Calculations on C₈H₆Te₂ (No. 14) with r²SCAN+rVV10 yield a volume of 13.3 Å³/atom.
Calculations on HfZrS₃Te (No. 156) (biaxial ε∥ = -0.5%, (0001) plane) with rVV10 yield a lowest optical phonon at the zone centre (negative if imaginary) of 17.72 cm⁻¹.
Calculations on a F-for-Se substitution in SiSeS (No. 12) with r²SCAN+rVV10 with HSE06 band edges yield a zero phonon line (electron capture at charge +1) of 1.60 eV, a relaxation energy (electron capture at charge +1) of 0.83 eV, a mean phonon energy (electron capture at charge +1) of 22 meV, a lower bound on the Huang Rhys factor (electron capture at charge +1) of 37.6, a classical barrier to nonradiative capture (electron capture at charge +1) of 0.18 eV and an emission peak if radiative (electron capture at charge +1) of 0.77 eV.
Calculations on an Al-for-Mg substitution in Ca₂MgWO₆ (calcium magnesium tungstate) (No. 14) (in the growth regime where the defect forms most readily) with r²SCAN with HSE06 band edges (remark: further charges may be stable) yield a formation energy with Fermi level at valence band top (charge +1) of -3.57 eV and a formation energy with Fermi level at valence band top (charge 0) of 0.44 eV.
Calculations on Se on Zn's site in defect chalcopyrite ZnGa2Se4 (I-4) with r²SCAN with HSE06 band edges yield an emission width at 300 K (hole capture at charge -1) of 0.48 eV.
Calculations on PbCdCl4 (C2/m) with r²SCAN+SOC yield a valence spin splitting of 0.00 meV, a valence spin splitting coefficient α of 0.00 eV Å, a conduction spin splitting of 0.00 meV and a conduction spin splitting coefficient α of 0.00 eV Å.
Calculations on a neutral Sr monovacancy in IrSrBa₂O₆ (No. 12) (at the Sr-rich extreme) with r²SCAN yield a unrelaxed formation energy of 8.27 eV.
Calculations on AlBeNd₃S₇ (No. 173) with DD-r²SCANH (remark: 4f levels left out) yield a theoretical band gap of 3.36 eV.
With r²SCAN, we obtain for FeCa₆N₅ (No. 193) a hole mass (in the ab plane) of 3.7 m_e.
With OFR2, we obtain for MoBaAsO₆ (No. 163) (remark: doubtful: it includes the strain energy of another functional's geometry) an energy of formation of -2.06 eV/atom.
Calculations on Sr2TeI2 (P-3m1) with vdW-DF-cx yield a lowest optical phonon at the zone centre (negative if imaginary) of 47.17 cm⁻¹.
With r²SCAN, we obtain for ZnIrMgSi (No. 164) an interband ε2 (0.5 eV) of 13, an interband ε2 (0.75 eV) of 14, an interband ε2 (1 eV) of 6.4, an interband ε2 (1.25 eV) of 6.5, an interband ε2 (1.5 eV) of 14 and an interband ε2 (2 eV) of 9.7.
Calculations on WBa₂O₃F₄ (No. 9) with r²SCAN yield a largest Pockels coefficient of 8.53 pm/V, a largest n3r of 49.7 pm/V and a largest n3r over the permittivity along the field of 2.59 pm/V.
With HSE06, we obtain for Bi₂AlKCs₂ (No. 72) a theoretical least direct gap of 1.04 eV, a theoretical band gap with spin-orbit coupling of 0.56 eV and a theoretical least direct gap with spin-orbit coupling of 0.62 eV.
Calculations on GaSiP₃ (No. 62) with r²SCAN yield a shear modulus of 56.0 GPa, a Young's modulus of 136 GPa, a Poisson ratio of 0.22, a density of 3.47 g/cm³, a hydrostatic bulk modulus of 77.1 GPa and a universal anisotropy index of 0.38.
With r²SCAN, we obtain for Pb₈Pd₈CoZr₈Li (No. 216) a theoretical band gap of 0.00 eV.
Calculations on GaAl3N4 (R-3m) (-3% biaxial strain in the (0001) plane) with r²SCAN yield a lattice constant a of 2.800 Å, a lattice constant c of 28.49 Å, a density of 5.323 g/cm³, a mean distance to the nearest neighbour of 1.996 Å, a shortest distance from N to its first shell of neighbours of 1.984 Å and a longest distance from N to its first shell of neighbours of 2.051 Å.
Calculations on Tc₂Ti₃O₁₀ (No. 109) with r²SCAN+U yield a volume of 10.7 Å³/atom.
Calculations on GaCd₂AgTe₄ (No. 121) with r²SCAN+rVV10 and r²SCAN yield an electron Frohlich coupling of 0.219, an electron polaron binding of 4.4 meV, an electron polaron mass of 0.090 m_e, a hole Frohlich coupling of 0.460, a hole polaron binding of 9.2 meV and a mean longitudinal polar phonon of 20 meV.
Calculations on CaMgSi₂O₆ (calcium magnesium metasilicate) (No. 15) with r²SCAN yield an energy above hull of 80 meV/atom, a cohesive energy of 6.13 eV/atom and a density of 2.89 g/cm³. In experiments on CaMgSi2O6 (C2/c), the density is 3.275 g/cm³ (diopside, 298 K).
Calculations on VSr₃N₃ (No. 63) with r²SCAN yield a volume of 18.7 Å³/atom.
Calculations on VBaOF₅ (No. 57) with HSE06 yield a theoretical band gap of 5.01 eV.
With r²SCAN, we obtain for TaNi14Zn (P4/mmm) a volume of 11.0 Å³/atom.
Calculations on CaMg3O4 (Pmmm) with r²SCAN yield a rms displacement at 298 K (O, a) of 0.073 Å, a rms displacement at 298 K (O, b) of 0.075 Å and a rms displacement at 298 K (O, c) of 0.071 Å.